DFT results

rhombohedral YAgAl2 (R-3m, rhombohedral) by DFT (PBEsol) -> ξ_clean 741 nm, twice the first moment of the Eliashberg function α²F(ω) 190 meV², λ_L (clean limit) 72 nm, logarithmic average phonon frequency ω_log 17.1 meV
Sn4P3 (R-3m) by DFT (PBEsol) -> ξ_clean 4184 nm, twice the first moment of the Eliashberg function α²F(ω) 169 meV², λ_L (clean limit) 46 nm, logarithmic average phonon frequency ω_log 16.6 meV
hexagonal LaMgAg (P-62m, hexagonal) by DFT (PBEsol) -> ξ_clean 159 nm, twice the first moment of the Eliashberg function α²F(ω) 80 meV², superconducting gap variation over the Fermi surface 20 %, λ_L (clean limit) 79 nm, logarithmic average phonon frequency ω_log 8.7 meV
hexagonal LiHg3 (P63/mmc, hexagonal) by DFT (PBEsol) -> ξ_clean 554 nm, twice the first moment of the Eliashberg function α²F(ω) 65 meV², superconducting gap variation over the Fermi surface 32 %, λ_L (clean limit) 37 nm, logarithmic average phonon frequency ω_log 5.5 meV